First-principles data

BaAuZn2 (R3m) by r2SCAN => energy above hull (E_hull) 53 meV/atom, atomization energy per atom 2.54 eV/atom, DOS at the Fermi level 0.49 per eV per atom, γ_bare 4.64 mJ/(mol K²), crystallographic density D_x 7.63 g/cm^3, SOC-corrected formation energy -0.448 eV/atom
LaPd2SbAs (No. 129) by r2SCAN => energy above hull (E_hull) 0.0 meV/atom, atomization energy per atom 4.52 eV/atom, DOS at the Fermi level 0.32 per eV per atom, γ_bare 3.70 mJ/(mol K²), crystallographic density D_x 8.53 g/cm^3, SOC-corrected formation energy -1.008 eV/atom